Crystal; Case; Functional; Remark; Result
amorphous Al₂SiO₅; hydrogen atom occupying an oxygen site, site-averaged; HSE06; "this method failed its lab check; a learned potential made the glass; HSE06 spreads holes too much in silica; only 3 of 6 sites gave a value"; effective correlation energy U for charge state 0 -0.56 eV
amorphous TeO₂; copper in an interstitial position, site-averaged; HSE06; "this method failed its lab check; a learned potential made the glass"; "effective correlation energy U for charge state +1 1.25 eV; effective correlation energy U for charge state 0 -0.91 eV"